Q: What does LDA give for CaAg2SnSe4 (I-42m)?
A: The unit cell volume is 446.8 Å³ and the number of formula units Z is 2.

Q: What does r2SCAN give for TaNiRhZn (I-4m2)?
A: The unit cell volume is 109.4 Å³ and the number of atoms in the cell is 8.

Task: estimate the HSE06 result for Fe7Ni (Pmmm).
Answer: unit cell volume (8 atoms) 97.78 Å³ and volume per atom 12.22 Å³

Q: What does r²SCAN+rVV10 give for VRu3B (Pm-3m)?
A: The unit cell volume is 63.66 Å³ and the number of formula units Z is 1.

Task: estimate the PBEsol result for cubic CsSnCl3 (Pm-3m).
Answer: unit cell volume 167.5 Å³ and number of formula units Z 1

Task: estimate the PET-OMat-S (machine-learned potential) result for AlAsS4 (I-4).
Answer: unit cell volume (Z = 2) 306.1 Å³

Task: estimate the PBEsol result for CdAt2 (I-42d).
Answer: unit cell volume (Z = 4) 514.8 Å³

Task: estimate the r2SCAN result for TiIr2Al (Fm-3m).
Answer: unit cell volume (16 atoms) 229.1 Å³

Task: estimate the r2SCAN result for V3Cr3Al2 (Ia-3d).
Answer: unit cell volume (64 atoms) 874.2 Å³

Q: What does rev-vdW-DF2 give for Sn2CGe (P-6m2)?
A: The unit cell volume is 85.08 Å³ and the number of atoms in the cell is 4.

Q: What does LDA give for AlInN2 (Pmc21)?
A: The unit cell volume is 99.40 Å³, the number of formula units Z is 2 and the volume per atom is 12.42 Å³.

Task: estimate the PBEsol result for Li2TlBiCl6 (Fm-3m).
Answer: unit cell volume 1402 Å³ and number of atoms in the cell 40

Q: What does MACE-MPA-0 (machine-learned potential) give for Ag2ZnSn (I-4m2)?
A: The unit cell volume (8 atoms) is 153.3 Å³ and the volume per atom is 19.16 Å³.

Task: estimate the rev-vdW-DF2 result for Na2AgAsSe4 (I-4).
Answer: unit cell volume 419.3 Å³, number of formula units Z 2 and volume per atom 26.21 Å³

Q: What does r2SCAN give for RbB2F7 (P1)?
A: The unit cell volume is 143.1 Å³ and the number of formula units Z is 1.

Q: What does r2SCAN give for Sc6Si2PSe3 (C2/m)?
A: The unit cell volume (24 atoms) is 487.2 Å³.

Q: What does PBEsol give for RuO2 (ruthenium(IV) oxide) (C2/m)?
A: The unit cell volume is 198.0 Å³, the number of atoms in the cell is 18 and the volume per atom is 11.00 Å³.

Task: estimate the r2SCAN result for BaMgSi (Cmc21).
Answer: unit cell volume 1028 Å³ and number of atoms in the cell 36

Q: What does PBE+D3(BJ) give for AgInI4 (P2/m)?
A: The unit cell volume is 208.0 Å³ and the number of atoms in the cell is 6.

Q: What does r2SCAN give for V3Ir2Ga3 (P-62m)?
A: The unit cell volume is 116.8 Å³, the number of atoms in the cell is 8 and the volume per atom is 14.60 Å³.

Task: estimate the r²SCAN+rVV10 result for ThCl2F2 (C2/m).
Answer: unit cell volume (100 atoms) 2113 Å³

Q: What does r2SCAN give for CuNb3O8 (C2/c)?
A: The unit cell volume (Z = 4) is 555.9 Å³.

Task: estimate the PBEsol result for ScInS2 (P63/mmc).
Answer: unit cell volume 170.9 Å³ and number of atoms in the cell 8

Task: estimate the PBEsol result for TaPtGe (Pnma).
Answer: unit cell volume (12 atoms) 188.4 Å³